Simulation summary

We ran r²SCAN on As₂MnRhSr (I4̄m2, tetragonal) and found that its bulk modulus is 69 GPa.
When Si₈TaZr₇ (Cm, monoclinic) is calculated with PET-OMAD-S (machine-learned potential), the bulk modulus is 142 GPa.
When O₇P₄Se (P1̄, triclinic) is calculated with r²SCAN+rVV10, the bulk modulus is 12 GPa.
We ran GGA-PBEsol on HfZrAg8 (C2/m) and found that its bulk modulus is 122 GPa.
We ran r²SCAN on Mo₂V₅ (C2/m, monoclinic) and found that its bulk modulus is 214 GPa.
When Al₂Cr₃CuS₈ (R3m, rhombohedral) is calculated with r²SCAN, the bulk modulus is 98 GPa.
We ran PET-OMat-S+D3(BJ) (machine-learned potential) on Br₃ClI₄Zr₂ (P1, triclinic) and found that its bulk modulus is 10 GPa.
We ran r²SCAN+rVV10 on As₄CuMgSn₂ (I4̄, tetragonal) and found that its bulk modulus is 62 GPa.
When Co₂Ni₂Pt₅Ru (P2/m, monoclinic) is calculated with SevenNet-0 (machine-learned potential), the bulk modulus is 217 GPa.
When CaFO (C2/m, monoclinic) is calculated with r²SCAN, the bulk modulus is 94 GPa.
When AgLa₂Mg₄Pd (Amm2, orthorhombic) is calculated with r²SCAN, the bulk modulus is 52 GPa.
When Ag₃PTe₄ (Pmn2₁, orthorhombic) is calculated with r²SCAN+rVV10, the bulk modulus is 41 GPa.